Compound, Space group, Case, Method, Remark, Result
Ra3Mg2Sb4, C2/m, -, HSE06, -, calculated band gap 0.0 eV
Ca2Sn2Bi, P4/mbm, -, r²SCAN+rVV10, -, real part ε_1 of the complex permittivity for 633 nm light -11; Im(ε) at 633 nm 22
RbNi2Se3, R-3m, -, r²SCAN, -, minimum Ni–Se interatomic distance 2.32 Å; minimum Rb–Ni interatomic distance 3.43 Å
chalcopyrite zinc germanium phosphide, I-42d, -, HSE06+D3, the highest of several in any direction, zone-centre longitudinal optic mode frequency 430 1/cm
C13H11ClO4, P-1, -, r²SCAN+rVV10 shifted to the HSE06 gap, -, RI (long-wavelength limit) 1.80; optical dielectric constant 3.25; refractive index n (λ = 589 nm) 1.88; zero-frequency electronic birefringence Δn(0) 0.410; birefringence value (Δn) at λ = 589 nm 0.522; Abbe's number 13
Ca2Rh5InGe2, P4/mbm, -, r²SCAN, -, calculated band gap 0.0 eV
Co2Fe3Nb(PO4)6, R3, -, r²SCAN+U, -, magnetic moment per atom 0.0 μB per atom
hexagonal perovskite Ba3MgSb2O9, -, "Si incorporated on the Sb sublattice, optimal growth conditions for forming the defect", r²SCAN with HSE06 band edges, further charges may be stable, E_form (E_F at midgap) 1.52 eV